DFT results

LiMgNi2H6 (P4/mmm, no. 123) by r2SCAN -> volume of the conventional unit cell 69.90 Å³, number of formula units Z 1, volume per atom 6.990 Å³
NiAs-type PtSn (P63/mmc, no. 194) by PET-OMat-S (machine-learned potential) -> unit cell volume 83.22 Å³, number of formula units Z 2
Ca2MnNi3 (R-3m, no. 166) by r2SCAN -> conventional cell volume (hexagonal axes, 18 atoms) 293.0 Å³
Cs3InP2 (Ibam, no. 72) by MACE-MPA-0 (machine-learned potential) -> cell volume (Z = 4) 934.8 Å³, volume per atom 38.95 Å³
CSnO4 (C2, no. 5) by optB88-vdW -> cell volume 262.1 Å³, number of formula units Z 4
β-CrPO4 by PBE+U -> cell volume V (24 atoms) 260.6 Å³, volume per atom 10.86 Å³
hcp Pd (P63/mmc) by rev-vdW-DF2 -> unit cell volume 29.99 Å³, number of atoms in the cell 2
InGa5P3Bi3 (P3m1, no. 156) by r2SCAN -> volume of the conventional unit cell (12 atoms) 320.9 Å³
Mn3Co2As5 (P63/mmc, no. 194) by r2SCAN -> volume of the conventional unit cell (20 atoms) 318.0 Å³, volume per atom 15.90 Å³
PbLu15Ti16O56 (R-3m, no. 166) by r2SCAN -> cell volume V (hexagonal axes) 6030 Å³, number of formula units Z 6, volume per atom 11.42 Å³
Ti2FeIr2PdTl2 (P-4m2, no. 115) by r2SCAN -> conventional cell volume 126.3 Å³, number of formula units Z 1
CaMg2Cu2 (C2/m, no. 12) by r2SCAN -> unit cell volume 212.7 Å³, number of atoms in the cell 10, volume per atom 21.27 Å³
Cs5MnO4 (P-1, no. 2) by r2SCAN -> cell volume (Z = 2) 526.8 Å³
Ti4Nb2In3C3 (C2/c) by r2SCAN -> conventional cell volume 733.9 Å³, number of formula units Z 4
Ag2SiTe4 (I-42m) by r2SCAN+rVV10 -> cell volume V (Z = 2) 419.4 Å³
Mn4Co4N (I4/mmm, no. 139) by r2SCAN -> volume of the conventional unit cell (Z = 2) 201.8 Å³
BiInO4 (P2/c, no. 13) by HSE06+D3 -> unit-cell volume (12 atoms) 151.8 Å³, volume per atom 12.65 Å³
rhombohedral GeSe (R3m) by LDA -> conventional cell volume (hexagonal axes) 127.1 Å³, number of formula units Z 3
Zn2Ni3GaO8 (C2/m, no. 12) by r2SCAN -> unit cell volume (Z = 2) 277.2 Å³
Ni3Cd4 (R-3m, no. 166) by r2SCAN -> volume of the conventional unit cell (hexagonal axes, Z = 3) 378.4 Å³
LaYSc2O6 (P-6m2, no. 187) by SevenNet-0 (machine-learned potential) -> cell volume (Z = 2) 291.7 Å³
K2BeSnTe4 (I-42m, no. 121) by r2SCAN -> volume of the unit cell (16 atoms) 523.2 Å³
MnS2 (Pa-3, no. 205) by LDA -> cell volume 158.0 Å³, number of atoms in the cell 12
Ba3Zr2S7 (P42/mnm) by BEEF-vdW -> unit-cell volume (Z = 4) 1312 Å³